compound	space group	theory	remark	alloy formation enthalpy from the Fm-3m parent compounds CaTe and PbTe [meV/atom]
CaPb3Te4	Pm-3m	PW91	doubtful: it includes the strain energy of another functional's geometry	5.293